Calculated properties

[r²SCAN+U+rVV10] Co(NH3)2Cl2 [C2/m]: hole effective mass along b = 3.4 m0, hole effective mass along the c axis = 4.6 m0, effective hole mass m_h along the reciprocal axis a* = 33 m0
[r2SCAN] double perovskite Pb2MgTeO6 [R-3]: in-plane (ab) hole effective mass = 1.9 m0, hole effective mass along the c axis = 0.96 m0
[r²SCAN+rVV10] C2H9GeNO [Pnma]: hole mass along the a-axis = 1.3 m0, hole effective mass along the c axis = 2.0 m0
[r²SCAN+rVV10] C10H8Hg2N6S4 [C2/c]: hole effective mass along b = 4.5 m0, m* of holes at 17° from the a-axis = 6.6 m0, hole effective mass at 17° from the normal to the ab plane = 14 m0
[r²SCAN+U] Co6OF11 [Amm2]: hole mass along the a-axis = 3.2 m0, hole effective mass along the c axis = 28 m0
[r2SCAN] MgPH [C2]: hole effective mass along b = 0.48 m0, hole mass along the a-axis = 0.68 m0
[r²SCAN+rVV10] C16H10BrF3N2O [P-1]: hole effective mass at 2° from the b axis = 8.8 m0, m* of holes at 9° from the a-axis = 46 m0
[r2SCAN] Ca2CmSbO6 [Pc]: m_h* (16° from c) = 11 m0, hole effective mass at 16° from the a* axis = 11 m0, hole effective mass along b = 12 m0